Compound; Symmetry; System; Functional; Remark; Result
MgRh4CoGa2; No. 123; +3.6% shear strain between [001] and [110]; PBEsol+DMFT; -; "largest persistent d-electron local moment in the paramagnet 1.963 Bohr magnetons; largest unscreened (instantaneous) d-shell local moment 2.083 Bohr magnetons"
Co3Ni; No. 139; -; PBEsol+DMFT; -; "largest persistent d-electron local moment in the paramagnet 0.938 Bohr magnetons; largest unscreened (instantaneous) d-shell local moment 1.662 Bohr magnetons"
NbNiAs; No. 62; (0 0 1)-oriented surface, 7.2 Å film; PBEsol+DMFT; -; "largest persistent d-electron local moment in the paramagnet 0.181 Bohr magnetons; largest unscreened (instantaneous) d-shell local moment 1.741 Bohr magnetons; ratio of the quasiparticle effective mass to the band mass 1.243"
Pd6MnNiS8; No. 10; +1% uniaxial strain along [100], other dimensions held; PBEsol+DMFT; -; "largest persistent d-electron local moment in the paramagnet 4.130 Bohr magnetons; largest unscreened (instantaneous) d-shell local moment 4.222 Bohr magnetons"
Co3Al; No. 225; -; PBEsol+DMFT; -; "largest persistent d-electron local moment in the paramagnet 1.591 Bohr magnetons; largest unscreened (instantaneous) d-shell local moment 1.868 Bohr magnetons; ratio of the quasiparticle effective mass to the band mass 5.217"
Fe4Ni3; No. 139; -2.4% uniaxial strain along [001]; PBEsol+DMFT; -; "largest persistent d-electron local moment in the paramagnet 1.983 Bohr magnetons; largest unscreened (instantaneous) d-shell local moment 2.483 Bohr magnetons"
χ-WCo3; -; Y-for-W substitution, 1 in 6; PBEsol+DMFT; -; "largest persistent d-electron local moment in the paramagnet 0.246 Bohr magnetons; largest unscreened (instantaneous) d-shell local moment 1.461 Bohr magnetons"
AgCu4CoSn2; No. 25; -1% biaxial strain in the (010) plane; PBEsol+DMFT; -; "largest persistent d-electron local moment in the paramagnet 0.927 Bohr magnetons; largest unscreened (instantaneous) d-shell local moment 1.561 Bohr magnetons; ratio of the quasiparticle effective mass to the band mass 2.069"
Ba2CoAuN; No. 123; -; PBEsol+DMFT; -; "largest persistent d-electron local moment in the paramagnet 1.133 Bohr magnetons; largest unscreened (instantaneous) d-shell local moment 1.822 Bohr magnetons; ratio of the quasiparticle effective mass to the band mass 2.871"
Cd2MnS3; No. 186; +3% biaxial strain in the (11-20) plane, other dimensions held; PBEsol+DMFT; not the ground state; "largest persistent d-electron local moment in the paramagnet 4.838 Bohr magnetons; largest unscreened (instantaneous) d-shell local moment 4.855 Bohr magnetons"